Simulation summary

| Crystal | Space group | Method | Remark | Thermopower S (undoped, a direction, 600 K) [μV/K] | Thermopower S (undoped, a direction, 900 K) [μV/K] | Seebeck coefficient Sc of the undoped material at 600 K [μV/K] | Seebeck coefficient Sc of the undoped material at 900 K [μV/K] |
|---|---|---|---|---|---|---|---|
| AlGaSrTe4 | #125 | r2SCAN with spin–orbit coupling | The undoped crystal's own electrons and holes change the coefficient by 10 μV/K or more up to 10¹⁸ per cm³ at 900 K, and the second set's often at heavier doping and lower temperature too. Those values hang on the gap, and on giving electrons and holes the same relaxation time. r2SCAN usually makes a gap too narrow. HSE06 gives these bands a gap of 1.33 eV | -521 | -368 | -313 | -266 |